First-principles data

BeZrN2 [P3m1] by DFT-r2SCAN → unit cell volume (4 atoms) 42.56 Å³
Al4AsGaSb4 [R3m] by DFT-PBEsol → unit cell volume (hexagonal axes) 836.8 Å³, number of atoms in the cell 30
As2K2S6Sn [P-3] by DFT-PBE → unit cell volume 297.3 Å³, number of atoms in the cell 11, volume per atom 27.03 Å³
magnesium mercury selenide (Mg3HgSe4) [R-3m] by DFT-r2SCAN → unit cell volume (hexagonal axes) 514.1 Å³, number of formula units Z 3
lanthanum palladium zinc silicide (LaPdZn2Si) [Imm2] by DFT-PBEsol → unit cell volume (10 atoms) 183.0 Å³
AlAs3Ga3Sb [R3m] by GFN1-xTB (tight binding) → unit cell volume (hexagonal axes) 589.5 Å³, number of formula units Z 3
rubidium potassium oxide (RbKO2) [P-62m] by DFT-HSE06 → unit cell volume (12 atoms) 236.3 Å³
magnesium silver aluminum sulfide (Mg2AgAlS4) [Fmm2] by DFT-HSE06 → unit cell volume 704.2 Å³, number of atoms in the cell 32
potassium silver gallium fluoride (K24Ag7GaF48) [P-1] by DFT-r2SCAN → unit cell volume 1310 Å³, number of formula units Z 1
hafnium copper telluride (Hf5CuTe2) [I4/mcm] by r2SCAN+rVV10 → unit cell volume (Z = 4) 640.0 Å³
FeRh3Al2 intermetallic [P4/mmm] by DFT-r2SCAN → unit cell volume 79.61 Å³, number of atoms in the cell 6
lutetium actinium sulfide (LuAcS3) [Cmcm] by DFT-r2SCAN → unit cell volume 496.0 Å³, number of atoms in the cell 20
CMo2Si [Pmm2] by DFT-r2SCAN → unit cell volume 51.39 Å³, number of atoms in the cell 4
Hf3RuZn2 intermetallic [P4/mmm] by MACE-MPA-0 (machine-learned potential) → unit cell volume 106.0 Å³, number of formula units Z 1
MoSi2-type AlAu2 [I4/mmm] by DFT-r2SCAN → unit cell volume 98.20 Å³, number of atoms in the cell 6
Ca5Au4Te3 [P-3m1] by r2SCAN+rVV10 → unit cell volume (Z = 1) 331.8 Å³, volume per atom 27.65 Å³
tantalum hydride (TaH) [Cccm] by DFT-r2SCAN → unit cell volume (16 atoms) 163.4 Å³, volume per atom 10.21 Å³
Eu2NiRhI [P-6m2] by r2SCAN+rVV10 → unit cell volume (Z = 1) 129.1 Å³, volume per atom 25.82 Å³
calcium bismuth fluoride (Ca2BiF) [P21/c] by PET-MAD-S 1.6+D3(BJ) (machine-learned potential) → unit cell volume (16 atoms) 418.8 Å³
lead copper oxide (Pb2CuO3) [Immm] by DFT-PBE → unit cell volume 186.9 Å³, number of atoms in the cell 12, volume per atom 15.57 Å³
manganese silicide (Mn3Si2) [R-3m] by DFT-r2SCAN → unit cell volume (hexagonal axes) 413.9 Å³, number of atoms in the cell 30
AlAs3Ga4P2 [R3m] by DFT-HSE06 → unit cell volume (hexagonal axes) 657.2 Å³, number of atoms in the cell 30, volume per atom 21.91 Å³
potassium indium telluride (KInTe2) [P3m1] by r2SCAN+rVV10 → unit cell volume 154.5 Å³, number of formula units Z 1
MgCd3Ga5 intermetallic [Fmm2] by DFT-PBEsol → unit cell volume (36 atoms) 688.7 Å³, volume per atom 19.13 Å³